When BaMgAu<sub>2</sub> in #166 is calculated with r2SCAN, the abs(C<sub>Q</sub>) for Mg is 12.2 MHz and the highest pure quadrupole resonance frequency of magnesium is 3.66 MHz.